Simulation summary

ICl [P2₁/c] by BEEF-vdW → unit cell volume (Z = 8) 668.2 Å³
CuZn2GaTe4 [I-4] by HSE06 → unit cell volume 453.1 Å³, number of formula units Z 2, volume per atom 28.32 Å³
LaPtGaO₆ [P312] by r²SCAN → unit cell volume (Z = 1) 120.3 Å³
Ba₃Hf₂O₇ [I4/mmm] by r2SCANh → unit cell volume 378.2 Å³, number of formula units Z 2, volume per atom 15.76 Å³
RbLiFe₂O₄ [R3] by r2SCAN+U → unit cell volume (hexagonal axes, 24 atoms) 372.5 Å³, volume per atom 15.52 Å³
KIrS2 [R3m] by PBEsol → unit cell volume (hexagonal axes) 236.5 Å³, number of formula units Z 3
ZrSiGe₂S₈ [Immm] by MACE-MPA-0 (machine-learned potential) → unit cell volume 496.5 Å³, number of atoms in the cell 24
cubic Laves phase LaAl2 [Fd-3m] by HSE06 → unit cell volume 540.8 Å³, number of atoms in the cell 24
TiCuSi [P6̄2m] by r²SCAN → unit cell volume (Z = 3) 123.0 Å³, volume per atom 13.67 Å³
Y₂Sc₂InN₅ [I4/mmm] by PET-MAD-S 1.6 (machine-learned potential) → unit cell volume (20 atoms) 260.7 Å³
BiMgTaO5 [P21/c] by r²SCAN → unit cell volume 482.9 Å³, number of formula units Z 4
double perovskite LiLa₂RuO₆ by r²SCAN → unit cell volume (20 atoms) 245.6 Å³, volume per atom 12.28 Å³